Computed values

According to DFT (r2SCAN), RbTaO3 in Cmcm has a theoretical density of 6.85 g/cm3, an E_hull (compound itself excluded from the hull) of 53 meV per atom and a cohesive energy of 6.25 eV/atom. According to r²SCAN+U, CaMoF6 (calcium molybdenum fluoride) in P42/mcm has a theoretical density of 3.90 g/cm3 and an E_hull (compound itself excluded from the hull) of -32 meV per atom.